Computed values

## Ca2Co2Cl in No. 194
r2SCAN meta-GGA results
volume of the unit cell: 211.4 Å³
number of atoms in the cell: 10

## Ti5Te6 in C2/c
r²SCAN+rVV10 results
volume of the unit cell (44 atoms): 1066 Å³

## In3GaAl2As6 in Pmm2
DFT-LDA results
volume of the unit cell (12 atoms): 296.0 Å³

## Ir2InSn in P4/mmm
GGA-PBEsol results
volume of the unit cell: 66.95 Å³
number of formula units Z: 1

## hcp Cd
r2SCAN meta-GGA results
volume of the unit cell (2 atoms): 44.03 Å³

## Sr2ZrVS6 in No. 164
GGA-PBE results
volume of the unit cell (Z = 1): 230.4 Å³

## rhombohedral Al4C3 in No. 166
r²SCAN+rVV10 results
volume of the unit cell (hexagonal axes): 239.2 Å³
number of atoms in the cell: 21
volume per atom: 11.39 Å³

## ordered Zn0.8Hg0.2O in No. 87
SevenNet-0 (machine-learned potential) results
volume of the unit cell (20 atoms): 225.9 Å³

## Mg4ZrAg5 in No. 123
DFT-LDA results
volume of the unit cell: 172.1 Å³
number of atoms in the cell: 10
volume per atom: 17.21 Å³

## LaSc3Al4 in No. 123
r2SCAN meta-GGA results
volume of the unit cell: 169.1 Å³
number of atoms in the cell: 8

## Ti2MoNbRu4 in No. 123
optPBE-vdW results
volume of the unit cell: 121.5 Å³
number of formula units Z: 1
volume per atom: 15.18 Å³

## Fe2NiAs in I4/mmm
PET-OMat-S (machine-learned potential) results
volume of the unit cell (8 atoms): 97.85 Å³
volume per atom: 12.23 Å³